When the Mössbauer signal from 121Sb nuclei in Fr₂SbCl₅ [#107] is calculated with r2SCAN+rVV10, the isomeric shift of Sb referred to InSb is -6.92 mm/s, the quadrupole coupling eQV_zz at the Sb site is 7.53 mm/s, the electric field gradient Vzz at Sb is -17.2 ×10²¹ V/m² and the Sb quadrupolar asymmetry parameter ηQ is 0.00.
When SrCoN3 [C2/m] is calculated with r2SCAN + spin-orbit coupling, the magnetic anisotropy energy density is 0.078 MJ/m³ and the E_MAE is 0.040 meV per magnetic atom.